Computed values

With PET-OMat-S (machine-learned potential), we obtain for In2ZnSe4 in P-42m, No. 111 an elastic constant C44 of 26.20 GPa, a Poisson's ratio (Hill average) of 0.273, a longitudinal speed of sound in a polycrystal of 3.379 km/s, a transverse speed of sound in a polycrystal of 1.888 km/s and an elastic Debye temperature of 205.2 K.
With r²SCAN, we obtain for Mn6WTi5 in Cmmm, No. 65 a Curie temperature of 542 K, a mean field temperature of 638 K, a Curie Weiss temperature of 638 K and a magnon bandwidth of 344 meV.
Calculations on a Sr(Zr) center in m-ZrO2 with PBE0 (remark: the host may rearrange around Sr_Zr(0)) yield a transition level above valence band (0/-2) of 1.67 eV.
Calculations on CuNi2AsO6 in R3 with HSE06 yield a sizes of the largest moments within atomic spheres (Ni) of 1.70 μB, a sizes of the largest moments within atomic spheres (Cu) of 1.00 μB and a sizes of the largest moments within atomic spheres (O) of 0.20 μB.